Calculated properties

Crystal & Symmetry & Case & Functional & Result \\
\hline
Al$_{6}$C$_{3}$N$_{2}$ & No. 166 & 300 K & r²SCAN & phononic part of the thermal conductivity for heat flow along the crystallographic a axis 45 W m-1 K-1; b-direction phonon thermal conductivity k$_{ph}$ 45 W m-1 K-1; κ$_{L}$,c 27 W m-1 K-1 \\
Sr$_{2}$Al$_{6}$O$_{11}$ & No. 58 & 600 K & r²SCAN & κ$_{L}$ 2.2 W m-1 K-1; lattice contribution to thermal conductivity in the isotopically pure limit 2.2 W m-1 K-1; lattice thermal conductivity at a grain size of 100 nm 2.1 W m-1 K-1; phonon thermal diffusivity D$_{ph}$ 0.70 mm²/s; isochoric heat capacity Cv 3.12 MJ/(m³ K); heat-capacity-weighted mean anharmonic linewidth relative to frequency (%) 4.2 \\